Q: What does DFT (PBEsol) give for C4CrNb3 (space group Pm-3m)?
A: The formation energy from the elements is -0.39 eV atom⁻¹.

Q: What does r2SCAN shifted to the HSE06 gap give for CaCrNpO6 (space group C2/c)?
A: The refractive index at 589 nm at 19° to the c axis is 2.02, the n(589 nm) at 21° from the a axis is 2.41 and the refractive index along the b axis at 589 nm is 2.43.

Task: estimate the r2SCAN+rVV10 result for C23H40N2O5 (space group P1).
Answer: V/N 8.5 Å3/atom

Q: What does DFT (r2SCAN) give for AlLiSi2Th (space group I-4m2)?
A: The Li-site V_zz is -0.08 ×10²¹ V/m², the EFG asymmetry (Li) is 0.00, the Li quadrupolar coupling magnitude is 0.073 MHz, the position of the highest-frequency peak in the lithium NQR spectrum is 0.037 MHz, the Th-site V_zz is 22.5 ×10²¹ V/m² and the EFG asymmetry (Th) is 0.00.

Task: estimate the r2SCAN+rVV10 result for the (130) surface of Sr2CdBi2 (space group Cmc21).
Answer: surface energy 0.63 J/m²

Task: estimate the r2SCAN and HSE06 result for CoCr2Se3S (space group Cm) (remark: signs depend on the cell's orientation).
Answer: e11 component of the piezoelectric stress tensor 0.00 C/m2, e12 component of the piezoelectric stress tensor -0.07 C/m2, e13 component of the piezoelectric stress tensor 0.07 C/m2, e15 component of the piezoelectric stress tensor 0.08 C/m2, e24 component of the piezoelectric stress tensor 0.01 C/m2 and e26 component of the piezoelectric stress tensor 0.02 C/m2

Task: estimate the r2SCAN+D4 result for Mg3S3SeZn (space group R3m).
Answer: V/N 22.5 Å3/atom

Task: estimate the DFT (r2SCAN) result for Co2Cu3Ni6 (space group R-3m).
Answer: volume magnetization μ_0M 0.71 T and electron spin polarisation at ε_F -58 %

Q: What does r2SCAN+rVV10 give for amorphous Ta0.95Hf0.05O2.475 (remark: a learned potential made the glass)?
A: The mass density is 7.66 g/cm3.

Task: estimate the HISS result for HfMoSi2Zr (space group Cmmm).
Answer: V/N 16.6 Å3/atom

Q: What does LDA (VWN) give for Y2CuO2 (space group I4/mmm)?
A: The near-Fermi-level density of states (DOS, window half-width ≈ 0.2 eV) is 0.236 states/eV per atom.

Task: estimate the DFT (r2SCAN) result for SnYZn2 (space group P4/mmm).
Answer: absorption cross section per particle volume (C_abs/V) for a small sphere immersed in water, 400 to 700 nm 12 μm²/μm³ and absorption cross section per particle volume (C_abs/V) for a small sphere immersed in water, 700 to 1350 nm 3.8 μm²/μm³

Q: What does DFT (PBEsol) give for CN2NbW2 (space group Amm2)?
A: The ρ(300 K) is 25.7 μΩ·cm.

Q: What does MS0 give for the (11-20) face of AsI6Li2Tl (space group R-3) (10.8 Å film)?
A: The theoretical energy band gap is 2.11 eV.

Task: estimate the DFT (r2SCAN) result for the (10-11) face of titanium monosulfide (space group P63/mmc) (outermost layer S, subsurface Ti and, on the other side, outermost layer Ti, subsurface S).
Answer: mean E_surf 1.37 J/m² and isotropic part of the mean tensile surface stress 0.3 N/m

Task: estimate the r2SCAN+U result for FeO6ScTe (space group P42nm).
Answer: second-order elastic constant C11 255 GPa, second-order elastic constant C12 163 GPa, second-order elastic constant C13 133 GPa, second-order elastic constant C33 400 GPa, second-order elastic constant C44 93.3 GPa and second-order elastic constant C66 183 GPa

Task: estimate the PBEsol+SOC result for Heusler Rh2CuSn (space group Fm-3m).
Answer: energy below which phonons contribute half of the electrical resistivity at 77 K 13 meV

Q: What does DFT (r2SCAN) give for PdPtGe2 (space group Pmn21)?
A: The ε_2 at 0.5 eV excluding the intraband (Drude) term is 45, the ε_2 at 0.75 eV excluding the intraband (Drude) term is 38, the ε_2 at 1 eV excluding the intraband (Drude) term is 26, the ε_2 at 1.25 eV excluding the intraband (Drude) term is 21, the ε_2 at 1.5 eV excluding the intraband (Drude) term is 23 and the ε_2 at 2 eV excluding the intraband (Drude) term is 23.

Task: estimate the hybrid DFT (HSE06) result for C22H26Br2CuN2O4 (space group P-1).
Answer: theoretical direct band gap 3.21 eV

Task: estimate the DFT (r2SCAN) result for AsCrNi (space group P-62m).
Answer: Cr-site V_zz 1.07 ×10²¹ V/m², EFG asymmetry (Cr) 0.56, Cr quadrupolar coupling magnitude 3.89 MHz, position of the highest-frequency peak in the chromium NQR spectrum 2.04 MHz, Ni-site V_zz 0.94 ×10²¹ V/m² and EFG asymmetry (Ni) 0.13

Q: What does DFT (r2SCAN) give for Ag12AlGa6 (space group R-3)?
A: The mean Ag Bader volume is 17.8 Å3, the mean Ga Bader volume is 15.9 Å3 and the mean Al Bader volume is 12.1 Å3.

Task: estimate the DFT (r2SCAN) result for Co2FeGa4Mn (space group C2/m).
Answer: number of 4s electrons per gallium atom in filled states 1.1, centre of gravity of the occupied Ga 4s states with respect to the Fermi energy -7.74 eV, number of 4p electrons per gallium atom in filled states 2.5 and centre of gravity of the occupied Ga 4p states with respect to the Fermi energy -4.49 eV

Task: estimate the DFT (r2SCAN) result for Cu4Sr3Zn4 (space group C2/m).
Answer: NN Cu–Zn separation 2.44 Å and NN Sr–Cu separation 3.09 Å

Task: estimate the r2SCAN+U+rVV10 shifted to the HSE06 gap result for Cl7In2Mn2Tl (space group C2/m).
Answer: refractive index along the b axis at 589 nm 2.08, refractive index n for 589 nm light polarised nearly normal to the b–c plane 2.09 and refractive index at 589 nm at 7° to the c axis 2.11